[r2SCAN + spin-orbit coupling] hexagonal HoMgIn in No. 189, p-type carriers (remark: The undoped crystal's own electrons and holes change the coefficient by 10 μV/K or more up to 10²⁰ per cm³ at 300 K, up to 10²¹ at 600 K and up to 10²¹ at 900 K, and the second set's often at heavier doping and lower temperature too. Those values, of which some even have their sign reversed, hang on the overlap, and on giving electrons and holes the same relaxation time. r2SCAN can close a real gap. In the DFT code and without spin-orbit coupling, HSE06 gives these bands no gap): 900 K Seebeck coefficient when doped to 1e+18 carriers per cubic centimeter = -28 μV/K, 900 K Seebeck coefficient when doped to 1e+19 carriers per cubic centimeter = -27 μV/K, 900 K Seebeck coefficient when doped to 1e+20 carriers per cubic centimeter = -24 μV/K, 900 K Seebeck coefficient when doped to 1e+21 carriers per cubic centimeter = 29 μV/K
[HSE06] trigonal RbNa2Th6Mg8P8N6H in No. 156: computed minimum direct band gap = 0.78 eV
[r2SCAN] tetragonal LaYIr4Si4 in No. 123: N(E_F) including spin-orbit coupling = 0.34 per eV per atom, atomization energy per atom with SOC = 6.34 eV per atom
[r2SCAN+rVV10] monoclinic Ba5In2O2 in No. 12: ρ = 5.13 g/cc